compound, symmetry, theory, result
monoclinic BaBi2O4, C2/m, HSE06+D3, "HSE06 lattice thermal conductivity in the a direction at room temperature from the phonon BTE 1.19 W m-1 K-1; phononic thermal conductivity κph parallel to the crystallographic b axis at room temperature from the BTE at the HSE06 level 5.53 W m-1 K-1; HSE06 κph(300 K) along the crystallographic c axis from the Peierls–Boltzmann equation 1.49 W m-1 K-1; fractional four-phonon scattering rate Γ4/Γ_tot of heat-carrying phonons at room temperature from the HSE06 Boltzmann transport equation (BTE) 7.2 %; largest eigenvalue of the κl tensor at room temperature (HSE06 + BTE) 5.53 W m-1 K-1; Λ50 at room temperature (phonon BTE, HSE06) 10.7 nm"
AuScSe2, R-3m, HSE06, "HSE06 lattice thermal conductivity in the a direction at room temperature from the phonon BTE 4.33 W m-1 K-1; phononic thermal conductivity κph parallel to the crystallographic b axis at room temperature from the BTE at the HSE06 level 4.33 W m-1 K-1; HSE06 κph(300 K) along the crystallographic c axis from the Peierls–Boltzmann equation 7.33 W m-1 K-1; Λ50 at room temperature (phonon BTE, HSE06) 41.6 nm; mean phonon thermal conductivity κph at room temperature for isotopically pure material (Boltzmann transport, HSE06) 5.36 W m-1 K-1; fractional four-phonon scattering rate Γ4/Γ_tot of heat-carrying phonons at room temperature from the HSE06 Boltzmann transport equation (BTE) 12.5 %"
Al4C3, P63mc, HSE06, "HSE06 lattice thermal conductivity in the a direction at room temperature from the phonon BTE 23.26 W m-1 K-1; phononic thermal conductivity κph parallel to the crystallographic b axis at room temperature from the BTE at the HSE06 level 23.26 W m-1 K-1; HSE06 κph(300 K) along the crystallographic c axis from the Peierls–Boltzmann equation 18.29 W m-1 K-1; Λ50 at room temperature (phonon BTE, HSE06) 40.4 nm; mean phonon thermal conductivity κph at room temperature for isotopically pure material (Boltzmann transport, HSE06) 21.65 W m-1 K-1; fractional four-phonon scattering rate Γ4/Γ_tot of heat-carrying phonons at room temperature from the HSE06 Boltzmann transport equation (BTE) 3.3 %"